DFT results

- ZnMgNa2As2 (space group P-4m2, no. 115): PBEsol unit cell volume 127.3 Å³, number of formula units Z 1
- Sr4SbAs (space group P4/mmm, no. 123): PET-OMat-S (machine-learned potential) unit cell volume (6 atoms) 224.0 Å³, volume per atom 37.34 Å³
- AlMgSi (space group Pnma, no. 62): r²SCAN unit cell volume 210.1 Å³, number of atoms in the cell 12
- Hg3AsS4Br (space group P63mc): PBEsol unit cell volume 446.0 Å³, number of atoms in the cell 18